BaY2Si2O7F2 (P-1, #2), Al_Si, site 2i at 0.27 0.93 0.22
functional: r2SCAN with HSE06 band edges
remark: further charges may be stable
emission linewidth at room temperature for electron capture by the 0 charge state: 0.81 eV